compound & symmetry & case & functional & lattice thermal conductivity along the a axis within a single 100 nm grain [W/mK] & κ$_{L}$ along b in a single 100 nm grain [W/mK] & intragranular κ$_{lat}$ along the c axis (grain size 100 nm) [W/mK] \\
\hline
NaLi$_{2}$AcBi$_{2}$ & No. 164 & temperature: 600 K & r2SCAN+rVV10 & 1.6 & 1.6 & 1.0 \\